| Formula | Symmetry | Method | Unit cell volume [Å³] | Number of atoms in the cell | Volume per atom [Å³] |
|---|---|---|---|---|---|
| ordered Cd0.2Hg0.8S0.4Se0.6 | #44 | DFT (r2SCAN) | 559.4 | 20 | 27.97 |